DFT results

| crystal | space group | functional | result |
|---|---|---|---|
| Cu2NiTeO6 | Ibca | r²SCAN+U | G 64 GPa; tensile modulus 171 GPa |
| monoclinic Na2VSiO4(CO3) | P21/m | r²SCAN+U | shortest C–O bond length 1.24 angstrom; shortest Si–O bond length 1.61 angstrom; shortest V–O bond length 1.82 angstrom; shortest Na–O bond length 2.24 angstrom |
| tetragonal TaAuZn intermetallic | P4/nmm | r2SCAN meta-GGA | first-neighbor distance r(Zn–Zn) 2.65 angstrom; shortest Au–Zn bond length 2.75 angstrom; first-neighbor distance r(Ta–Ta) 2.90 angstrom |
| CsRb2CuCl5 | Ibam | HSE06 hybrid DFT | calculated electronic band gap 2.32 eV |